{"compound": "Li2NaZnF6", "space_group": "I4/m", "method": "GGA-PBEsol", "calculated VBM–CBM gap [eV]": 0.0}
{"compound": "cubic TaFe4Au", "space_group": "F-43m", "method": "HSE06 hybrid DFT", "calculated VBM–CBM gap [eV]": 0.0}
{"compound": "trigonal RbBiNiBr6", "space_group": "P312", "method": "HSE06 hybrid DFT", "calculated VBM–CBM gap [eV]": 3.5}
{"compound": "trigonal Na2KAt3", "space_group": "P-3m1", "method": "DD-r2SCANH", "calculated VBM–CBM gap [eV]": 4.8}
{"compound": "orthorhombic LaAcMgO4", "space_group": "Cmcm", "method": "HSE06 hybrid DFT", "calculated VBM–CBM gap [eV]": 3.8}
{"compound": "Zr5SSe5Te4", "space_group": "P3m1", "method": "TM", "calculated VBM–CBM gap [eV]": 0.0}
{"compound": "triclinic ReWCr10", "space_group": "P-1", "method": "HSEsol", "calculated VBM–CBM gap [eV]": 0.0}
{"compound": "monoclinic Cu2Ga2SSe3", "space_group": "C2", "method": "GGA-PBEsol", "calculated VBM–CBM gap [eV]": 0.3, "observed": "CuGaS0.5Se1.5 (alloy, I-42d): optical gap 1.67 eV (absorption)"}